Computed values

Within DFT-r2SCAN, BaNb3O7N [Cm] is found to have a unit cell volume (Z = 4) of 719.5 Å³.
Within BEEF-vdW, Sc2HfCu [P4/mmm] is found to have a unit cell volume (4 atoms) of 81.09 Å³.
Within DFT-r2SCAN, OsO2 [Pa-3] is found to have a unit cell volume (12 atoms) of 117.6 Å³.
Within DFT-PBEsol, Y2InGaAl4 [P4/mmm] is found to have a unit cell volume of 156.6 Å³, a number of formula units Z of 1 and a volume per atom of 19.57 Å³.
half-Heusler TiPtGe [F-43m, #216] was studied in MACE-MPA-0 (machine-learned potential), where its unit cell volume (Z = 4) equals 215.5 Å³ and its volume per atom equals 17.96 Å³.
Within DFT-r2SCAN, CuZr₂O₅ [Cmmm, #65] is found to have a unit cell volume of 231.4 Å³, a number of atoms in the cell of 16 and a volume per atom of 14.46 Å³.
Within HISS, B4As3P [Cm] is found to have a unit cell volume of 206.3 Å³ and a number of formula units Z of 2.
HfZrMoCu [F-43m, #216] was studied in DFT-r2SCAN, where its unit cell volume equals 282.7 Å³ and its number of atoms in the cell equals 16.
LaRu4AlGe3 [I4mm] was studied in DFT-r2SCAN, where its unit cell volume equals 293.6 Å³, its number of atoms in the cell equals 18 and its volume per atom equals 16.31 Å³.
Ir₈CoRu [P4/m, #83] was studied in DFT-r2SCAN, where its unit cell volume (10 atoms) equals 137.7 Å³.
Within DFT-r2SCAN, Gd₅ScTeO₁₂ [P1, #1] is found to have a unit cell volume (Z = 1) of 261.7 Å³.
Within DFT-PBE, Pt₂Al [Fm-3m, #225] is found to have a unit cell volume (12 atoms) of 197.5 Å³.
Within MACE-MPA-0 (machine-learned potential), La2ZnAgGe2 [P-6m2] is found to have a unit cell volume of 144.5 Å³ and a number of formula units Z of 1.
Within SevenNet-l3i5 (machine-learned potential), monoclinic hafnia is found to have a unit cell volume (12 atoms) of 140.3 Å³ and a volume per atom of 11.69 Å³.
Na₂Li₂IrO₄ [C2/m, #12] was studied in DFT-r2SCAN, where its unit cell volume equals 200.4 Å³, its number of atoms in the cell equals 18 and its volume per atom equals 11.13 Å³.
Within DFT-HSE06, SrGaBS₄ [P4/nbm, #125] is found to have a unit cell volume of 319.6 Å³ and a number of atoms in the cell of 14.